Calculations on hole transport in Cs<sub>2</sub>Cd(SeO<sub>3</sub>)<sub>2</sub> (R-3m, rhombohedral) with r²SCAN + spin-orbit coupling (remark: The holes are so heavy that they may hop rather than move in bands, which the calculation assumes) yield a maximum PF/τ at 300 K of 21 ×10¹⁰ W/(m K² s), a maximum PF/τ at 600 K of 22 ×10¹⁰ W/(m K² s) and a maximum PF/τ at 900 K of 22 ×10¹⁰ W/(m K² s). With r²SCAN+U shifted to the HSE06 gap, we obtain for Cs2KMo3F12 (R-3m) a photon energy hν at the 1 per micron onset of direct absorption of 4.46 eV, a calculated absorption edge offset above E<sub>g</sub> of 1.16 eV, a photon energy hν at the 10 per micron onset of direct absorption of 7.44 eV, a direct-transition absorption coefficient α(589 nm) of 0.00 per μm and an ideal solar cell efficiency for a 0.5 μm thick absorber with direct absorption only of 0.1 %. With HSE06, we obtain for ordered YTe<sub>0.75</sub>Se<sub>0.25</sub> (Cmmm, orthorhombic) a calculated E<sub>gap</sub> of 0.00 eV. With MACE-MPA-0 (machine-learned potential), we obtain for Cu<sub>6</sub>Pb (R-3m, rhombohedral) a formation energy of 0.17 eV per atom. Calculations on a-ZrO<sub>2</sub> with an In metal gate with r²SCAN with HSE06 band edges (remark: a learned potential made the glass; doubtful) yield a p-type barrier height of 3.903 eV. With r2SCAN, we obtain for WCoIr<sub>2</sub> (Amm2, orthorhombic) a largest local spin moment inside an integration sphere of 1.60 μ_B and a min E(other magnetic orders) − min E(altermagnetic orders) of -115 meV per magnetic atom. With HSE06, we obtain for Cs2OsCl5F (I4mm) a calculated minimum vertical gap between the valence and conduction bands of 1.86 eV. Calculations on Ba2Sb2O2Se3 (C2/m) with r²SCAN + spin-orbit coupling (remark: The undoped crystal's own electrons and holes change the coefficient by 10 μV/K or more up to 10¹⁸ per cm³ at 900 K, and the second set's often at heavier doping and lower temperature too. Those values hang on the gap, and on giving electrons and holes the same relaxation time. r2SCAN usually makes a gap too narrow. HSE06 gives these bands a gap of 1.39 eV) yield an electrical conductivity per relaxation time σ/τ of the undoped material at 600 K of 0.00022 ×10¹⁸ per Ω m s and an electrical conductivity per relaxation time σ/τ of the undoped material at 900 K of 0.014 ×10¹⁸ per Ω m s. With r²SCAN+rVV10, we obtain for AgIn3Te4 (P-4m2) a closest Ag–Te contact distance of 2.76 Å and a closest In–Te contact distance of 2.81 Å. Calculations on ordered Cs<sub>0.75</sub>Rb<sub>0.25</sub>EuMo<sub>2</sub>O<sub>8</sub> (C2, monoclinic) with r2SCAN yield a calculated E<sub>gap</sub> of 0.43 eV. Calculations on Hg3WN4 (I-42m) with r2SCAN yield a lowest optical phonon frequency at Γ (imaginary shown as negative) of -27.73 cm^-1. With WC, we obtain for the (10-10) surface of MgPb<sub>2</sub>Se<sub>3</sub> (P-3m1, trigonal) (10.8 Å thick) (remark: doubtful: it includes the strain energy of another functional's geometry) a specific surface energy of 0.65 J/m2.